Computed values

Crystal & Space group & Case & Method & Remark & Result \\
\hline
cubic Cu3Au(111)/orthorhombic IrSi(010) & - & - & r2SCAN+rVV10 & - & ideal work of separation 3.16 J/m^2; shortest nearest-neighbour distance across the interface 2.26 Å; contact potential difference (CPD) -0.20 eV \\
C5H6N2O5 & P-1 & under an applied pressure of 2 GPa & HSE06+D3 & - & calculated bandgap 3.52 eV \\
Sn6PdCa2 & Amm2 & - & r²SCAN & - & interband imaginary permittivity ε″ at 3 eV 12; interband imaginary permittivity ε″ at 5 eV 6.3 \\
YCoAl5 & P4/mmm & +3% uniaxial strain along [100] & GGA-PBEsol & without LO-TO splitting & ω_max(Γ) 390 1/cm \\
Al4FeLu2Ge2 & I4/mmm & - & r²SCAN & - & Lu 5d partial density of states at the Fermi level per eV per Lu atom 0.51; Lu 4f partial density of states at the Fermi level per eV per Lu atom 0.003; Fe 3d partial density of states at the Fermi level per eV per Fe atom 0.72; Al 3p partial density of states at the Fermi level per eV per Al atom 0.24; Ge 4s partial density of states at the Fermi level per eV per Ge atom 0.009; Ge 4p partial density of states at the Fermi level per eV per Ge atom 0.18 \\
U2SbN2 & I4/mmm & (001) surface, ending in half a plane of Sb over U & r²SCAN & - & surface energy per unit area 0.99 J/m^2 \\
NiMnLaGe2 & I-4m2 & - & r²SCAN & - & shear elastic modulus 52.3 GPa; elastic modulus (E) 134 GPa; Poisson ratio 0.28; density 7.18 g/cm³; bulk modulus under hydrostatic loading 99.8 GPa; universal elastic anisotropy index 0.15 \\
Zn3Ag & P-6m2 & wavelength: 633, thickness: 10 & r2SCAN, for the best-conducting or the mean polarisation & - & energy of the lowest-lying plasmon mode for the most conducting or the mean polarization 10.38 eV \\
C9H10NO9Sm & P-1 & - & r2SCAN+rVV10 shifted to the HSE06 gap & - & index of refraction at 589 nm along a principal axis tilted 19° from a 1.59; refractive index at 31° from [001] at a wavelength of 589 nm 1.75; principal refractive index at 589 nm (12° from b) 1.87 \\
BiGa3Pt4Ca2 & P-4m2 & - & r²SCAN & - & unscreened Drude plasma energy 3.81 eV; minimum unscreened plasma energy over polarizations 3.19 eV; lowest plasmon excitation energy 12.82 eV; LSPR quality factor −ε′/ε″ (λ = 633 nm) 0.56; solar absorptance at zero transmittance 36 %; luminous transmittance of a 10 nm thick film 30 % \\
GaRu3Nb2 & P4/mmm & - & r²SCAN & - & nearest-neighbour bond length d(Ru–Ga) 2.66 Å; nearest-neighbour bond length d(Nb–Ru) 2.69 Å \\
GaCd2Au & R3m & - & GGA-PBEsol & - & lowest zone-center optical phonon frequency (negative if imaginary) 67.89 1/cm \\